NaLi2Sr8Cu2Si4Cl5 in R-3m by r2SCAN+rVV10 => volume of the unit cell (hexagonal axes, Z = 3) 1689 Å³
YZrN2 in R-3m by GGA-PBEsol => volume of the unit cell (hexagonal axes, 24 atoms) 309.4 Å³
CdIn4As4S in R3m by r²SCAN => volume of the unit cell (hexagonal axes, 30 atoms) 838.6 Å³
TiMnIrSn in F-43m by GGA-PBEsol => volume of the unit cell (Z = 4) 233.8 Å³
YPdAs in P-6m2 by DFT-LDA => volume of the unit cell 57.43 Å³, number of formula units Z 1
cobalt monotelluride in P63/mmc by r²SCAN => volume of the unit cell (4 atoms) 68.97 Å³
LaAg in Pm-3m by GGA-PBE => volume of the unit cell 56.22 Å³, number of atoms in the cell 2
SrNi2Ga2 in I4/mmm by r²SCAN => volume of the unit cell 182.0 Å³, number of formula units Z 2, volume per atom 18.20 Å³